Crystal  Space group  Theory  Result
AlTaS4  P2/m  HSE06 + SOC  σ/τ at zero doping and T = 300 K 4.7e-05 ×10¹⁸ per Ω m s; σ/τ at zero doping and T = 600 K 0.036 ×10¹⁸ per Ω m s; σ/τ at zero doping and T = 900 K 0.44 ×10¹⁸ per Ω m s
RhWO4  Cmmm  Meep, on r2SCAN+U with the gap of HSE06  extinction ratio of the wire-grid polariser at a wavelength of 365 nm 21.0 dB; WGP transmittance at 365 nm 69 %